Computed values

## TiTaO4 (P-1)
r2SCAN+U results
ρ: 7.09 g/cm^3
formation energy with respect to competing phases: -45 meV/atom

## rhombohedral LaGaO3 (R-3c)
r²SCAN results
ρ: 7.23 g/cm^3
experimental value: LaGaO3 (perovskite, Pnma): density = 7.208 g/cm³ (from unit-cell volume)

## TiVO4 (P2/c)
r2SCAN+U results
ρ: 4.49 g/cm^3

## Ti3Fe4Ge (Im-3m)
r²SCAN results
ρ: 7.46 g/cm^3
formation energy with respect to competing phases: 141 meV/atom
cohesive energy (E_coh): 4.80 eV/atom
total DOS at the Fermi energy: 0.08 per eV per atom

## GeTeSe glass (atomic ratio Ge:Te:Se = 16:63:21)
r2SCAN+rVV10 results
remark: a learned potential made the glass
mass density: 5.21 g/cm^3

## RuTeS (P2_1/c)
r2SCAN+rVV10 results
ρ: 7.61 g/cm^3
formation energy with respect to competing phases: 83 meV/atom
cohesive energy (E_coh): 4.58 eV/atom

## Rb6O (P6_3/m)
r²SCAN results
ρ: 1.82 g/cm^3

## antiperovskite Nd3PbN (Pm-3m)
r²SCAN results
ρ: 8.57 g/cm^3
formation energy with respect to competing phases: -13 meV/atom
total DOS at the Fermi energy: 0.59 per eV per atom

## Hf–Al–Zr–O glass (20.7 at.% Hf, 6.9 at.% Al, 6.9 at.% Zr and 65.5 at.% O)
r2SCAN+rVV10 results
remark: a learned potential made the glass
mass density: 7.82 g/cm^3

## BaAg2GeS4 (P3_121)
r2SCAN+rVV10 results
ρ: 4.78 g/cm^3
formation energy with respect to competing phases: 12 meV/atom
cohesive energy (E_coh): 4.04 eV/atom
experimental value: BaAg2GeS4 (tetragonal, I-42m): density = 4.93 g/cm³ (calculated from X-ray cell)

## LaSnF5 (C2/c)
r²SCAN results
ρ: 3.93 g/cm^3

## In10C21 (P-3), spin polarisation off
r2SCAN+rVV10 results
ρ: 5.12 g/cm^3
cohesive energy (E_coh): 6.05 eV/atom
total DOS at the Fermi energy: 0.171 per eV per atom

## amorphous Ge24Sb24Si21Te31
r2SCAN+rVV10 results
remark: a learned potential made the glass
mass density: 5.099 g/cm^3
modulus of elasticity: 34.651 GPa
average coordination number Z: 3.163
bond length (mean): 2.616 Å
formation energy E_f: 0.100 eV/atom

## Cs3Hg2MnCl9 (R-3m)
r2SCAN+rVV10 results
ρ: 4.44 g/cm^3
formation energy with respect to competing phases: 14 meV/atom
cohesive energy (E_coh): 2.94 eV/atom

## TiNbC2 (R-3m)
r²SCAN results
ρ: 6.39 g/cm^3
formation energy with respect to competing phases: 7 meV/atom
cohesive energy (E_coh): 7.42 eV/atom
total DOS at the Fermi energy: 0.30 per eV per atom

## gallium suboxide (P-1)
r²SCAN results
ρ: 5.21 g/cm^3
formation energy with respect to competing phases: 70 meV/atom
cohesive energy (E_coh): 3.95 eV/atom
total DOS at the Fermi energy: 0.07 per eV per atom
experimental value: Ga2O (phase not stated): density = 4.77 g/cm³

## CuAg2P (P1)
r2SCAN+rVV10 results
ρ: 8.06 g/cm^3
formation energy with respect to competing phases: 56 meV/atom
cohesive energy (E_coh): 3.52 eV/atom
total DOS at the Fermi energy: 0.25 per eV per atom

## amorphous Al58Si42 oxynitride with 27% N
a learned potential results
mass density: 2.809 g/cm^3
total atom concentration: 83.570 atoms/nm³
average cation coordination number: 4.185

## Na3GaAs2 (Ibam)
r²SCAN results
ρ: 3.27 g/cm^3
formation energy with respect to competing phases: 0 meV/atom
cohesive energy (E_coh): 2.53 eV/atom

## CeNb2Sb4 (Cmmm)
r2SCAN+rVV10 results
ρ: 7.19 g/cm^3
formation energy with respect to competing phases: 285 meV/atom
cohesive energy (E_coh): 4.51 eV/atom
total DOS at the Fermi energy: 0.65 per eV per atom

## Si–Al–Hf–O glass (14.1 at.% Si, 11.6 at.% Al, 9.5 at.% Hf and 64.7 at.% O)
r2SCAN+rVV10 results
remark: a learned potential made the glass
mass density: 4.471 g/cm^3
modulus of elasticity: 107.105 GPa
average cation coordination number: 4.732
bond length (mean): 1.844 Å
formation energy E_f: -3.217 eV/atom

## L10 PtZn
r2SCAN+rVV10 results
ρ: 15.47 g/cm^3
formation energy with respect to competing phases: -88 meV/atom
cohesive energy (E_coh): 4.53 eV/atom
total DOS at the Fermi energy: 0.21 per eV per atom

## La5V3O7Se6 (Pmmn)
r²SCAN results
ρ: 6.34 g/cm^3

## Cs8KYZr3As8 (C2)
r²SCAN results
ρ: 4.07 g/cm^3
formation energy with respect to competing phases: 15 meV/atom
cohesive energy (E_coh): 3.29 eV/atom

## MoRu3 (Pmm2)
r²SCAN results
ρ: 11.84 g/cm^3
mean NN distance: 2.671 Å
cell parameter a: 2.745 Å
length of lattice vector b: 4.331 Å
lattice parameter c: 4.707 Å
shortest Ru nearest-neighbor distance: 2.661 Å

## U2AsPS2 (P4/nmm), 1 + 1 superlattice
PBEsol results
ρ: 9.691 g/cm^3
mean NN distance: 2.697 Å
cell parameter a: 3.759 Å
lattice parameter c: 15.67 Å
average distance from As to its 8 nearest neighbors: 2.829 Å
average distance from P to its 8 nearest neighbors: 2.767 Å

## Mg2Y3Zn (P-3m1)
r²SCAN results
ρ: 4.071 g/cm^3
mean NN distance: 3.191 Å
cell parameter a: 5.261 Å
lattice parameter c: 6.477 Å
mean distance between the zinc site and the 8 closest atoms: 3.204 Å

## strontium zirconium selenide (Pnma)
r²SCAN results
ρ: 5.26 g/cm^3
formation energy with respect to competing phases: 12 meV/atom
cohesive energy (E_coh): 4.90 eV/atom

## BaCa2O3 (C2/m)
r²SCAN results
ρ: 4.52 g/cm^3
formation energy with respect to competing phases: 73 meV/atom
cohesive energy (E_coh): 5.45 eV/atom

## Mn5Fe7Co2Ge2 (Pm)
r²SCAN results
ρ: 7.989 g/cm^3
mean NN distance: 2.461 Å
cell parameter a: 7.063 Å
length of lattice vector b: 4.083 Å
lattice parameter c: 7.092 Å
conventional unit cell angle β: 109.3 deg

## Ba2ScSnO6 (P4/mmm), ordering with P4/mmm symmetry, 33% of pairs unlike
r²SCAN results
ρ: 6.174 g/cm^3
mean NN distance: 2.233 Å

## Ti4CuInC2 (P-6m2)
r²SCAN results
ρ: 5.85 g/cm^3